triclinic O11 Sr6 Ta2 (space group P1) by DFT-r2SCAN (remark: signs depend on the cell's orientation) → 22 component of the linear electro-optic tensor r -0.71 pm/V, 21 component of the linear electro-optic tensor r -0.46 pm/V, 62 component of the linear electro-optic tensor r -0.38 pm/V, 61 component of the linear electro-optic tensor r -0.27 pm/V, 32 component of the linear electro-optic tensor r 0.27 pm/V, 23 component of the linear electro-optic tensor r -0.22 pm/V